Calculated properties

Pt₇Sr₂O₁₈ in P-1, no. 2
functional: r2SCAN
modulus of elasticity in shear: 69.8 GPa
Young's modulus: 180 GPa
Poisson's ratio (μ): 0.29
calculated density: 9.60 g cm⁻³
hydrostatic bulk modulus: 138 GPa
universal elastic anisotropy index: 0.67

Rb2HgSnTe4 in I-42m
functional: HSE06
calculated bandgap: 1.24 eV

U2Co21B6 in Fm-3m, dilute Cu solute
functional: r2SCAN
remark: it replaces Co
solution energy referenced to the solute chemical potential at saturation: 0.06 eV
volume difference relative to the pure host: 0.5 Å³ per solute atom

HfMnCuS₄ in Imma, no. 74
functional: r2SCAN
C44: 43.6 GPa
C55: 40.1 GPa
C66: 23.9 GPa

Ca₄AsSe₂Cl in I4/mmm, no. 139
functional: r2SCAN
calculated bandgap: 1.81 eV

MnCrP in Pnma, no. 62
functional: r2SCAN
net spin moment: 0.00 μB per atom

InPd₂Se₃(0001) surface in P-3m1, no. 164
functional: r2SCAN
surface energy: 0.26 J m-2

Al₂Au₅Ag in Immm, no. 71
functional: r2SCAN
volume per atom: 17.2 Å3/atom

ErCoO3 in Pnma, at 600 K
functional: r2SCAN+U
median mean free path of heat-carrying phonons: 33 nm
median group velocity vg of the heat carriers: 3.1 km/s
τ_median of heat-conducting phonons: 8.2 ps

Ca₃B₂N₄ in Pnnm, no. 58
functional: r2SCAN
ΔHf: -1.36 eV per atom
experiment: Ca3B2N4 (phase not stated): formation enthalpy = -1062.1 kJ/mol, or -1.2231 eV/atom (298 K, oxide melt solution calorimetry)

wolframite-type MnMoO4 in P2/c, at 600 K
functional: r2SCAN+U
phononic part of the thermal conductivity: 2.6 W/mK
phonon thermal conductivity of the isotopically pure crystal: 2.6 W/mK
phonon thermal conductivity for a grain size of 100 nm: 2.4 W/mK
thermal diffusivity α (lattice only): 0.79 mm²/s
volumetric specific heat at constant volume: 3.33 MJ/(m³ K)
specific-heat-weighted anharmonic phonon linewidth in percent of frequency: 5.2

WMo3Te2S6 in P-6m2
functional: r2SCAN + SOC
remark: The undoped crystal's own electrons and holes change the coefficient by 10 μV/K or more up to 10²⁰ per cm³ at 300 K, up to 10²⁰ at 600 K and up to 10²¹ at 900 K, and the second set's often at heavier doping and lower temperature too. Those values, of which some even have their sign reversed, hang on the overlap, and on giving electrons and holes the same relaxation time. r2SCAN can close a real gap
intrinsic Seebeck coefficient at room temperature: 20 uV/K
intrinsic Seebeck coefficient at 600 K: 10 uV/K
intrinsic Seebeck coefficient at 900 K: -1 uV/K